First-principles data

Within DFT-HSE06, LaTiBiO6 [P312] is found to have a calculated smallest direct gap of 3.541 eV.

Sr2HfS4 [P21/m] was studied in r2SCAN+rVV10, where its electron mass (at 9° from c) equals 0.47 m_e, its electron mass (along b) equals 0.79 m_e and its electron mass (at 9° from the normal to the bc plane) equals 0.98 m_e.

Within r2SCAN+rVV10 with HSE06 band edges, As on Se's site in In6Se7 [P21/m] (site 2e at 0.24 0.25 0.23, in the growth that favours it most) is found to have a formation energy with Fermi level at valence band top (charge 0) of 0.59 eV and a formation energy with Fermi level at valence band top (charge -1) of 0.59 eV.

Mn1 Se5 Th2 [C2/c, no. 15] was studied in DFT-HSE06, where its calculated band gap equals 1.79 eV.

Pt5 Ru1 [Cmmm, no. 65] (at the lattice parameters of RuIr5) was studied in DFT-PBEsol (remark: without LO-TO splitting), where its highest zone-center phonon equals 234 cm⁻¹.

The (105) surface of Ba2Ag2CoO2Se2 [I4/mmm] (ending in half a plane of O over Ag) was studied in DFT-r2SCAN, where its filled surface states above valence top equals 0.40 eV and its tensile surface stress averaged over directions equals -0.5 N/m.

Experiment gives ThSb (Pm-3m) a bulk modulus of 99 GPa (8-coordinate, high-pressure phase). CsCl-type ThSb was studied in r2SCAN+rVV10, where its shear modulus equals 41.7 GPa, its Young's modulus equals 108 GPa, its Poisson ratio equals 0.29, its density equals 10.2 g/cm³, its hydrostatic bulk modulus equals 84.8 GPa and its universal anisotropy index equals 0.31.

Within r2SCAN+rVV10 with HSE06 band edges, ZrSi2-type HfGe2(001) on top of trigonal AgScSe2(10-14) (remark: this method failed a lab check: a barrier's change between two metals on one substrate) is found to have an electron barrier of 0.65 eV and a hole barrier of 0.70 eV.